DFT results

We ran r²SCAN on Zr3Rh2PdZnAl2 (space group Amm2) and found that its rigidity modulus is 52.0 GPa, its Young's modulus is 140 GPa, its Poisson's ratio is 0.35, its ρ_calc is 7.59 g/cc, its hydrostatic bulk modulus is 152 GPa and its universal anisotropic index is 1.3.
We ran r²SCAN on La2Y2Rh3 (space group I213) and found that its rigidity modulus is 24.7 GPa, its Young's modulus is 66.0 GPa, its Poisson's ratio is 0.33, its ρ_calc is 7.46 g/cc, its hydrostatic bulk modulus is 66.6 GPa and its universal anisotropic index is 0.44.